Calculated properties

HfMo3Se2Te6 (space group P3m1) by LDA -> average DOS within approximately ±0.4 eV of the Fermi level 0.280 states/eV per atom
La4PtSi3 (space group Pmm2) by r²SCAN -> shear modulus of elasticity 27.7 GPa, modulus of elasticity 73.3 GPa, Poisson ratio 0.32, volumetric mass density 6.65 g/cm^3, K 68.4 GPa, universal anisotropy index A^U 0.55
SrMgIn2 (space group Pnma) by r²SCAN -> average QTAIM charge of Sr 1.30 e, average QTAIM charge of Mg 1.25 e, average QTAIM charge of In -1.27 e
FrRbK2OCl2 (space group I4mm) by r²SCAN -> lowest q = 0 optical phonon frequency ν_opt (minus sign if imaginary) 33.59 1/cm, relative permittivity εr (electronic contribution, averaged over directions) 2.591, polarization-averaged long-wavelength refractive index 1.610
AgAlSiSe4 (space group I-4), at T = 300 K by r2SCAN+rVV10 -> lattice thermal conductivity along the a axis 2.2 W/(m K), κ_lat (b axis) 2.2 W/(m K), κL along c 2.1 W/(m K)
BaSi4O9 (space group P-6c2) by r²SCAN -> frequency of the highest phonon mode 1177 1/cm, DOS-weighted average phonon frequency ωav 520 1/cm, ΘD from the first moment of the phonon DOS 997 K, max. phononic bandgap width 124 1/cm, vibrational zero-point energy 96.6 meV/atom, cv at 298 K 0.549 J/(g K)
Ba4MgAu3 (space group Pmm2) by r²SCAN -> stiffness matrix element C44 8.8 GPa, stiffness matrix element C55 11.5 GPa, stiffness matrix element C66 12.7 GPa
Li2V3Si3O10 (space group C2/c) by r2SCAN+U -> spontaneous magnetization 0.18 T
Ba8CaAu4 (space group C2/m) by r²SCAN -> total spin magnetization with SOC 0.47 μB per formula unit
LiBa2ReN4 (space group P2_1/m), at T = 600 K by r²SCAN -> frequency below which phonons contribute 50% of κL in 100 nm grains 53 1/cm, frequency below which phonons contribute 90% of κL in 100 nm grains 389 1/cm
Rb2MnTe2 (space group Ibam), (130) surface, ending in Rb over half a plane of Te and RbTe by r2SCAN+rVV10 -> outward relaxation of surface Rb atoms relative to the slab center -0.07 Å
SrZnSnF6 (space group P312) by r²SCAN -> energy separation between the two highest valence bands 2.18 eV
Ta2Co (space group I4/mcm) by r²SCAN -> plasma frequency 3.7 eV, ⟨v_F²⟩^(1/2) 0.33 ×10⁶ m/s, sum of the spin-up and spin-down DOS at the Fermi energy 0.74 per eV per atom, electron-phonon interaction constant λel-ph 0.54, transport EPC parameter 0.55, phonon energy at 50% of the integrated transport EPC strength λtr 14 meV
AuSb3Se3 (space group P2_1/m) by r2SCAN+rVV10 -> product of resistivity and electron mean free path along the least favourable axis 25.1 ×10⁻¹⁶ Ω m²
In2S3 (space group Imm2) by r2SCAN + spin-orbit coupling -> undoped a-axis Seebeck coefficient at 900 K -246 μV K⁻¹, Seebeck coefficient Sb of the undoped material at 900 K -722 μV K⁻¹, undoped thermopower at 900 K with ∇T along c -645 μV K⁻¹
Ag2Bi2O3 (space group P-1) by r2SCAN+rVV10 -> atomic volume 17.1 Å³ per atom
BaPd3Ge (space group Imma) by PBEsol with the coupling to phonons -> γ 6.46 mJ/(mol K²)
rutile TiO2, Nb_Ti–Vac_Ti complex by HSE (remark: sensitive to the host's soft mode; the host may rearrange around Nb_Ti–v_Ti(+1)) -> μ_spin(q = +1) 2 μB
ordered Hf2.5Ti0.5In2 (space group P4/mmm) by r²SCAN -> product of resistivity and electron mean free path along the least favourable axis 62.4 ×10⁻¹⁶ Ω m²
Hf3S4SeTe (space group P3m1) by rev-vdW-DF2 -> atomic volume 23.6 Å³ per atom
HfC(001)–Cu(001) interface by r2SCAN+rVV10 -> interfacial cleavage energy 2.53 J/m², work of adhesion (limited to the metal's work of cohesion) 2.53 J/m², Young contact angle θY 75 °, equilibrium interfacial distance d0 2.10 Å
Zr9Pb2Sn2C6 (space group C2/m) by r²SCAN -> E_f -0.84 eV per atom
Ti4Ga3 (space group P6/mmm) by r²SCAN -> calculated Eg 0.00 eV
VPd2Pt9 (space group P4/mmm) by r²SCAN -> per-atom electron population of the occupied V(3d) states 3.7, centroid of the occupied V 3d PDOS (EF = 0) -2.42 eV, per-atom electron population of the occupied Pd(4d) states 9.3, centroid of the occupied Pd 4d PDOS (EF = 0) -2.78 eV, per-atom electron population of the occupied Pt(5d) states 8.9, centroid of the occupied Pt 5d PDOS (EF = 0) -3.53 eV